Simulation summary

AgZn2InS4 in I-42m | HISS | cell volume per atom 21.8 Å³ per atom
Hf5Ge3 contact to Si (100) | r²SCAN | areal energy density of the interface 0.656 J m⁻²
CuAu-ordered InGaP2 in P-4m2, interstitial H atom | DD-RSH-CAM | transition level ε(+/−) measured from the VBM 1.29 eV | transition level ε(+/−) measured down from the CBM 0.53 eV
LaU2O7 in P21/m | r²SCAN+U | net magnetization 0.10 μ_B/atom
LiSrAl3N4 in P-1 | r²SCAN shifted to the HSE06 gap | refractive index at 589 nm at 37° to the c axis 2.10 | refractive index at 589 nm nearly normal to the bc plane 2.15 | real part of the refractive index at 589 nm with the electric field 44° off the b axis 2.15
NaTlAl2Cl8 in R-3 | r²SCAN+rVV10 shifted to the HSE06 gap | long-wavelength limit of the optical refractive index n_∞ 1.72 | ε_inf 2.96 | refractive index n (λ = 589 nm) 1.75 | birefringence in the long-wavelength limit 0.003 | Δn at 589 nm 0.004 | Abbe number V_d 41
Na2NpF6 in C2 | HSE06 | computed smallest valence-to-conduction band separation at the same k-point 4.08 eV
HfZr3O8 in P1, O self-interstitial | HSE06 | transition level ε(2+/0) measured from the VBM 0.95 eV | transition level ε(2+/0) measured down from the CBM 4.61 eV | transition level ε(0/2−) measured from the VBM 2.31 eV | transition level ε(0/2−) measured down from the CBM 3.25 eV